Simulation summary

Task: estimate the DFT-r2SCAN result for Li2PbI4 in C2/m.
Answer: Pb-site bond length averaged over the 6 nearest neighbours 3.249 Å